monoclinic Ta2NbN3 [Cm] by revTPSS → cell volume V (Z = 2) 130.5 Å³, volume per atom 10.87 Å³
monoclinic Ir2PtNiSi4 [Pm] by PET-OMat-S (machine-learned potential) → cell volume V (Z = 1) 113.6 Å³, volume per atom 14.20 Å³
orthorhombic Ba3In2TeO9 [Immm] by DFT-r2SCAN → cell volume V 871.8 Å³, number of atoms in the cell 60
EuZr3C2N2 [R-3m] by DFT-r2SCAN → cell volume V (hexagonal axes, 24 atoms) 323.3 Å³
monoclinic MgZn3STe3 [Pm] by DFT-PBEsol → cell volume V 213.8 Å³, number of atoms in the cell 8, volume per atom 26.72 Å³
Ba2CaPtO6 [Fm-3m] by DFT-r2SCAN → cell volume V (40 atoms) 586.8 Å³, volume per atom 14.67 Å³
rhombohedral Rb2Au3 [R-3m] by DFT-r2SCAN → cell volume V (hexagonal axes, 45 atoms) 1606 Å³, volume per atom 35.69 Å³
monoclinic Gd15MnO24 [C2] by DFT-r2SCAN → cell volume V 1238 Å³, number of atoms in the cell 80
orthorhombic silver thioarsenate [Pmn2_1] by DFT-HSE06 → cell volume V 367.9 Å³, number of atoms in the cell 16
CoSiTe4 [C2/c] by r2SCAN+rVV10 → cell volume V 583.4 Å³, number of atoms in the cell 24
tetragonal TiPtAg [P4/nmm] by AM05 → cell volume V (6 atoms) 94.91 Å³
tetragonal ZrSc3Fe2Pd2 [I4mm] by DFT-PBEsol → cell volume V 256.9 Å³, number of formula units Z 2